Computed values

LiHBrI (Pm); GGA-PBEsol; min. optical phonon freq. at Γ (imag. as negative) 22.16 cm-1; one-third of the trace of the high-frequency dielectric tensor 3.814; directionally averaged long-wavelength refractive index 1.953
AuSnBi (P3m1); r2SCAN-L (remark: doubtful: it includes the strain energy of another functional's geometry); enthalpy of formation 0.0 eV atom⁻¹
Ba3Mo2O2(PO4)4 (P-1); r2SCAN+U; mean Bader basin volume V_Bader of Ba 24.9 Å^3; mean Bader basin volume V_Bader of Mo 9.6 Å^3; mean Bader basin volume V_Bader of P 2.8 Å^3; mean Bader basin volume V_Bader of O 15.9 Å^3
PF5 (P63/mmc); HSE06 hybrid DFT; calculated E_gap 10.1 eV
rhombohedral NaRhO2(10-14) covered by rhombohedral BaNiF6(11-20); r2SCAN+rVV10 with HSE06 band edges; barrier height for holes going from BaNiF6 to NaRhO2 -2.53 eV; barrier height for electrons going from NaRhO2 to BaNiF6 -1.79 eV
LiMnBr3 (P2_1/m); r2SCAN+U+rVV10; minimum Li–Br interatomic distance 2.49 angstrom; minimum Mn–Br interatomic distance 2.56 angstrom
Sc6MgSn (P4/mmm); r2SCAN meta-GGA; K0 60 GPa
Li2BiIrO6 (R3), Mössbauer hyperfine parameters of 193Ir; r2SCAN meta-GGA; Ir isomer shift relative to Ir metal 0.55 mm/s
La6GeAs3Cl2 (C2/m); r2SCAN+rVV10; partial DOS of Cl 3p states at EF per eV and Cl atom 0.038
NaHg2UCl6 (Fm-3m); r2SCAN+U; conduction-band effective mass 7.10 m_e
(10-11) CaRu2O6 surface (P-31m), outermost layer O, subsurface O and Ru; r2SCAN meta-GGA; γ_surf 0.9 J/m2
YSc2Ga4 (I4/mmm); r2SCAN meta-GGA; occupation n_4d per Y atom 2.0; occupied Y 4d band center relative to the Fermi level -1.93 eV; occupation n_3d per Sc atom 1.9; occupied Sc 3d band center relative to the Fermi level -1.78 eV; occupation n_4s per Ga atom 1.1; occupied Ga 4s band center relative to the Fermi level -6.53 eV
Ca6Ga2O (P21/c); HSE06 hybrid DFT; calculated spin-resolved band gap (one channel) 0.84 eV
CsPbCuS2 (P2/c); r2SCAN+rVV10; minimum Cu–S interatomic distance 2.14 angstrom; minimum Pb–S interatomic distance 2.74 angstrom; minimum Cs–S interatomic distance 3.51 angstrom
Ni5Rh2Cu2 (C2/m); r2SCAN meta-GGA; occupation n_3d per Ni atom 8.8; occupied Ni 3d band center relative to the Fermi level -2.18 eV; occupation n_4d per Rh atom 8.4; occupied Rh 4d band center relative to the Fermi level -2.97 eV; occupation n_3d per Cu atom 9.7; occupied Cu 3d band center relative to the Fermi level -2.98 eV
Hf2NbGa2 (P4/mbm); r2SCAN meta-GGA; shear modulus 90.4 GPa; elastic modulus 222 GPa; Poisson's ratio 0.23; mass density 10.7 g/cc; modulus of hydrostatic compression 135 GPa; Ranganathan–Ostoja-Starzewski anisotropy index 0.36